{"formula": "hexagonal BaCaOS", "sg": "P63mc, No. 186", "xc": "hybrid DFT (HSE06)", "minimum optical phonon frequency ω_min at the Γ point (imaginary modes negative) [cm-1]": 48.58}
{"formula": "cubic BaCaAuSb", "sg": "F-43m, No. 216", "xc": "PET-OMAD-S (machine-learned potential)", "minimum optical phonon frequency ω_min at the Γ point (imaginary modes negative) [cm-1]": 40.07}
{"formula": "tetragonal RbCl2F", "sg": "P4/mmm, No. 123", "xc": "DFT (r2SCAN)", "minimum optical phonon frequency ω_min at the Γ point (imaginary modes negative) [cm-1]": 56.86, "mean electronic dielectric constant ε_∞": 2.913, "n_avg (long-wavelength limit, mean over directions)": 1.707, "optical birefringence (extraordinary minus ordinary)": 0.738}
{"formula": "tetragonal AgCuZnAl", "sg": "P4mm, No. 99", "xc": "PET-OMat-S (machine-learned potential)", "remark": "doubtful: it relaxed to a cell whose proportions differ from the given one's by over 8%", "minimum optical phonon frequency ω_min at the Γ point (imaginary modes negative) [cm-1]": 80.18}
{"formula": "cubic Pt6AuBi", "sg": "Fm-3m, No. 225", "xc": "hybrid DFT (HSE06)", "minimum optical phonon frequency ω_min at the Γ point (imaginary modes negative) [cm-1]": 54.63}
{"formula": "rhombohedral Mg2AsH", "sg": "R-3m, No. 166", "xc": "DFT (LDA)", "minimum optical phonon frequency ω_min at the Γ point (imaginary modes negative) [cm-1]": -357.0}
{"formula": "rock-salt InN", "case": "under uniaxial strain of +0.5% in the [111] direction", "xc": "GFN1-xTB (tight binding)", "minimum optical phonon frequency ω_min at the Γ point (imaginary modes negative) [cm-1]": 255.1}
{"formula": "Mg4TaNbN6", "sg": "Cm", "case": "at 10 GPa", "xc": "DFT (r2SCAN)", "minimum optical phonon frequency ω_min at the Γ point (imaginary modes negative) [cm-1]": 143.9, "mean electronic dielectric constant ε_∞": 5.879, "n_avg (long-wavelength limit, mean over directions)": 2.425}